- full-Heusler SnMnNi₂: PBE cell volume V (16 atoms) 221.5 Å³
- HfOs2 [P63/mmc]: r2SCAN unit-cell volume 198.1 Å³, number of atoms in the cell 12
- MnMgTe₂ [P-4m2, No. 115]: PBE conventional cell volume (Z = 1) 130.6 Å³
- CH₄N₂Se [Pmc2₁, No. 26]: r2SCAN+D3(BJ) unit-cell volume (32 atoms) 372.1 Å³
- Ir₂Zr [Fd-3m, No. 227]: r2SCAN volume of the unit cell 402.7 Å³, number of atoms in the cell 24, volume per atom 16.78 Å³
- rock-salt GeS [Fm-3m, No. 225]: r2SCAN+rVV10 volume of the unit cell (8 atoms) 155.2 Å³
- LuZr8 [P6/mmm]: r2SCAN+SOC conventional cell volume 211.7 Å³, number of formula units Z 1
- Sc₂Te [I4/mmm, No. 139]: HISS conventional cell volume (12 atoms) 268.8 Å³
- PdZr15O32 [P1]: r2SCAN cell volume (Z = 1) 549.6 Å³
- CoMoB [Pnma, No. 62]: r2SCAN conventional cell volume 120.7 Å³, number of atoms in the cell 12
- La₂GeN [Cmcm, No. 63]: r2SCAN unit cell volume (16 atoms) 365.8 Å³, volume per atom 22.86 Å³
- Ti₂BaSrO₆ [Amm2, No. 38]: PBE cell volume V (20 atoms) 256.4 Å³
- AlBP2 [R3m]: PET-MAD-S 1.6 (machine-learned potential) unit cell volume (hexagonal axes, Z = 6) 381.9 Å³
- ReTiF₈ [Cmmm, No. 65]: r2SCAN volume of the conventional unit cell 244.8 Å³, number of formula units Z 2
- AsSCl [P3m1, No. 156]: LDA conventional cell volume 63.33 Å³, number of atoms in the cell 3
- CoSbAs [P21/c]: PBE unit cell volume 215.3 Å³, number of atoms in the cell 12
- In₂CuAuTe₄ [I-42m, No. 121]: r2SCAN+SOC unit cell volume (Z = 2) 507.6 Å³, volume per atom 31.73 Å³
- Ni₃CoZr₂Si₄ [P-4m2, No. 115]: r2SCAN volume of the unit cell (Z = 1) 134.9 Å³
- GeCl₂F [I4/mmm, No. 139]: AM05 unit cell volume (16 atoms) 397.2 Å³, volume per atom 24.82 Å³
- LiBO2 [P21/c]: r2SCAN unit-cell volume 147.7 Å³, number of atoms in the cell 16
- Ir8Ge [I4/mmm]: r2SCAN unit-cell volume 258.7 Å³, number of atoms in the cell 18, volume per atom 14.37 Å³
- NiPa2O6 [P42/mnm]: r2SCAN+U volume of the unit cell (18 atoms) 252.2 Å³, volume per atom 14.01 Å³
- rock-salt CeN: TPSS unit cell volume (Z = 4) 127.6 Å³
- ScLa₂N₃ [C2/m, No. 12]: r2SCAN unit cell volume (Z = 24) 2344 Å³
- Al₂AsSb [R3m, No. 160]: PBEsol unit cell volume (hexagonal axes, 12 atoms) 312.5 Å³
- TaTiScO₆ [Pc, No. 7]: r2SCAN unit cell volume (Z = 4) 402.5 Å³
- Nb2TiVS8 [Cm]: MACE-MPA-0 (machine-learned potential) unit cell volume 530.2 Å³, number of atoms in the cell 24
- NbAcO₄ [I4₁/a, No. 88]: r2SCAN+rVV10 cell volume V 362.6 Å³, number of atoms in the cell 24
- Rb₂HOCl [P2₁/m, No. 11]: PBEsol unit cell volume (Z = 2) 235.2 Å³, volume per atom 23.52 Å³
- Ti₂HfBaO₇ [Imma, No. 74]: r2SCAN unit-cell volume 542.0 Å³, number of formula units Z 4, volume per atom 12.32 Å³
- ThPd [Pnma]: PET-MAD-S 1.6 (machine-learned potential) conventional cell volume 193.2 Å³, number of formula units Z 4
- Al₃NPSb [Cm, No. 8]: r2SCAN conventional cell volume 222.7 Å³, number of atoms in the cell 12, volume per atom 18.56 Å³